With r2SCAN+rVV10, we obtain for Ca7Sb3ON [I4mm, #107] a cell volume (Z = 2) of 582.0 Å³ and a volume per atom of 24.25 Å³.
With r2SCAN meta-GGA, we obtain for LiThNpO6 [Pbcn, #60] a unit cell volume of 467.6 Å³, a number of formula units Z of 4 and a volume per atom of 12.99 Å³.
Calculations on Th2C [R-3m, #166] with r2SCAN+rVV10 yield a unit cell volume (hexagonal axes, 9 atoms) of 222.8 Å³ and a volume per atom of 24.76 Å³.
With PBE+D4, we obtain for CdZnSe2 [R3m, #160] a unit cell volume (hexagonal axes) of 310.1 Å³, a number of formula units Z of 3 and a volume per atom of 25.84 Å³.